Computed values

RbPuO3 [Pm-3m, No. 221] was studied in r²SCAN, where its formation energy from the elements equals -2.76 eV per atom.
Within r²SCAN, Y6Ru2Bi [Immm, No. 71] is found to have a formation energy from the elements of -0.45 eV per atom.
Within r2SCAN+rVV10, Zr2InC [R3m, No. 160] is found to have a formation energy from the elements of -0.85 eV per atom.
Within SevenNet-l3i5 (machine-learned potential), Ti2FeCo [P4/mmm] is found to have a formation energy from the elements of -0.48 eV per atom.
TaPtGa [F-43m] was studied in r²SCAN, where its formation energy from the elements equals -0.69 eV per atom.
NiCo2Si2 [P3m1] was studied in OFR2, where its formation energy from the elements equals -0.36 eV per atom.
Within LDA, V4NiZn [P4/mmm, No. 123] (remark: doubtful: it includes the strain energy of another functional's geometry) is found to have a formation energy from the elements of -0.06 eV per atom.
Within r²SCAN, Sc4AsSe2S [P2/m, No. 10] is found to have a formation energy from the elements of -1.86 eV per atom.
Within r²SCAN, Nb2Ag [P4/nmm, No. 129] is found to have a formation energy from the elements of 0.13 eV per atom.
Within SevenNet-0 (machine-learned potential), Al3BSb4 [Amm2, No. 38] is found to have a formation energy from the elements of 0.08 eV per atom.
IrSbTe [P213] was studied in r²SCAN, where its formation energy from the elements equals -0.50 eV per atom.
Y2Hf2O5S2 [I4/mmm, No. 139] was studied in r²SCAN, where its formation energy from the elements equals -3.39 eV per atom.
Within r2SCAN+rVV10, Rb3As2Cl9 [P-3m1, No. 164] is found to have a formation energy from the elements of -1.55 eV per atom.
Within r²SCAN, Y4NiAl [P21/m, No. 11] is found to have a formation energy from the elements of -0.23 eV per atom.
Within RPBE, PbO (plumbous oxide) [P4/nmm, No. 129] (remark: it relaxed far from the starting structure) is found to have a formation energy from the elements of -1.03 eV per atom. Experimentally, it has a formation enthalpy of -219 kJ/mol (litharge, 298 K).
Within GGA-PBEsol, HfNbSi2C4 [Pm] (2 + 2 superlattice) is found to have a formation energy from the elements of -0.01 eV per atom.
Within r²SCAN, Ti2InN [P63/mmc] is found to have a formation energy from the elements of -1.21 eV per atom.
CeFe2Cl8 [C2/m] was studied in r2SCAN+U+rVV10, where its formation energy from the elements equals -1.55 eV per atom.
Within SCAN, Zr2PdSb3 [P-4m2] is found to have a formation energy from the elements of -0.68 eV per atom.
Within r²SCAN, scheelite-type RbRuO4 is found to have a formation energy from the elements of -1.22 eV per atom.
Nb5Te4 [I4/m] was studied in r²SCAN, where its formation energy from the elements equals -0.46 eV per atom.
Sc3VO6 [R-3, No. 148] was studied in HSE, where its formation energy from the elements equals -3.50 eV per atom.
Within GGA-PBEsol, MnAu9Pt2 [P4/mmm, No. 123] is found to have a formation energy from the elements of 0.01 eV per atom.
MgCdPb2O4 [Pmm2, No. 25] was studied in SevenNet-0+D3(BJ) (machine-learned potential) (remark: doubtful: it relaxed to a cell whose proportions differ from the given one's by over 8%), where its formation energy from the elements equals -1.34 eV per atom.